DFT results

According to r²SCAN, CaY2Al6 (I41/amd) has a conventional cell volume (Z = 4) of 736.2 Å³ and a volume per atom of 20.45 Å³.

According to PET-MAD-S 1.6 (machine-learned potential), orthorhombic Sc2PdCuAl4 (Amm2, #38) has a cell volume V (16 atoms) of 268.3 Å³.

According to GGA-PBEsol, Cu4Sn2Te5S (P1) has a cell volume of 316.3 Å³, a number of formula units Z of 1 and a volume per atom of 26.36 Å³.

At the WC level, Hf3TiPb2 (Fmm2) shows a cell volume (24 atoms) of 525.8 Å³ and a volume per atom of 21.91 Å³.

According to r2SCAN+rVV10+SOC, rhombohedral Sn4SSeTe2 (R3m, #160) has a unit cell volume (hexagonal axes) of 687.8 Å³ and a number of formula units Z of 3.

At the WC level, tetragonal Mg3Y2Sc (P4/mmm, #123) shows a unit-cell volume (Z = 1) of 151.6 Å³.

According to r²SCAN, hexagonal ZrPdSn (P63mc, #186) has a conventional cell volume (6 atoms) of 121.9 Å³.

At the WC level, orthorhombic BaMgBi2O5 (Immm, #71) shows a volume of the conventional unit cell (18 atoms) of 268.7 Å³.

According to LDA, cubic diindium monoxide (Pn-3m, #224) has a unit cell volume (Z = 2) of 123.0 Å³.

At the r²SCAN level, hexagonal BeReN2 (P63/mmc, #194) shows a unit cell volume (8 atoms) of 66.26 Å³.

According to r²SCAN, tetragonal Au4Co3 (I4/mmm, #139) (remark: doubtful: it relaxed to a cell whose proportions differ from the given one's by over 8%) has a volume of the unit cell (Z = 2) of 209.2 Å³.

At the r²SCAN level, MnFePt6 (P4/mmm) shows a cell volume of 118.8 Å³ and a number of atoms in the cell of 8.

According to r²SCAN, tetragonal MgZr3 (I4/mmm, #139) has a conventional cell volume of 180.1 Å³ and a number of atoms in the cell of 8.

According to LDA, tetragonal Re2B (I4/mcm, #140) has a unit cell volume of 134.9 Å³ and a number of formula units Z of 4.

According to r²SCAN, ScZrAgIn (F-43m) has a unit cell volume of 340.6 Å³ and a number of formula units Z of 4.

According to r²SCAN, monoclinic Mg2MoO4(SeO3) (P21, #4) has a unit cell volume of 304.3 Å³ and a number of atoms in the cell of 22.

At the CHGNet 0.3.0 (machine-learned potential) level, tetragonal Cs2IrCl4Br2 (I4/mmm, #139) shows a unit-cell volume (18 atoms) of 615.9 Å³.

According to r2SCAN+rVV10, tetragonal K2MnI5 (I4mm, #107) has a unit cell volume (Z = 2) of 664.2 Å³ and a volume per atom of 41.51 Å³.

According to LDA, orthorhombic Al3P2As (Imm2, #44) has a unit-cell volume of 249.8 Å³, a number of atoms in the cell of 12 and a volume per atom of 20.82 Å³.

At the GGA-PBEsol level, monoclinic ZnCd2HgS3Se (Pm, #6) shows a unit cell volume of 193.4 Å³, a number of formula units Z of 1 and a volume per atom of 24.17 Å³.

According to r²SCAN, rhombohedral CaPd2Sn (R-3m, #166) has a unit-cell volume (hexagonal axes) of 255.1 Å³, a number of formula units Z of 3 and a volume per atom of 21.26 Å³.

At the GGA-PBEsol level, B3 aluminum monophosphide shows a unit-cell volume of 164.3 Å³ and a number of formula units Z of 4.

At the BEEF-vdW level, orthorhombic Sm4GaSbS9 (Aea2, #41) shows a unit-cell volume of 2828 Å³, a number of atoms in the cell of 120 and a volume per atom of 23.57 Å³.

At the GGA-PBEsol level, rhombohedral Ba4N2HI (R-3m, #166) shows a volume of the unit cell (hexagonal axes, Z = 3) of 640.1 Å³.

At the r2SCANh level, triclinic GaAl7Te16O44 (P1, #1) shows a unit cell volume of 975.1 Å³ and a number of atoms in the cell of 68.

At the LDA level, AlB2-type ZrB2 (P6/mmm) shows a cell volume V of 29.69 Å³ and a number of formula units Z of 1.

According to SCAN+rVV10, CdGe2I6 (C2/m) has a unit-cell volume (18 atoms) of 649.2 Å³.

At the GFN1-xTB (tight binding) level, aluminium arsenide shows a conventional cell volume (8 atoms) of 173.6 Å³.

At the r2SCAN+U+rVV10 level, monoclinic iron(II) carbonate (C2/c, #15) shows a unit cell volume (20 atoms) of 193.4 Å³.

At the r2SCAN+rVV10 level, NaMgScBr6 (C2) shows a unit cell volume of 507.1 Å³ and a number of atoms in the cell of 18.

According to SevenNet-0 (machine-learned potential), triclinic MgGaAlSeSTe2 (P1, #1) has a unit cell volume (7 atoms) of 199.3 Å³.

At the r²SCAN level, chalcopyrite BeSiAs2 shows a volume of the unit cell of 302.9 Å³ and a number of formula units Z of 4.